Computed values

Compound  Symmetry  Case  Method  Calculated direct band gap [eV]
MgHg5SeTe5  P3m1  -1.5% axial strain in the [1-100] direction  HSE06  0.163
Sn2BiNbO6  R3  -  evGW@r²SCAN  4.296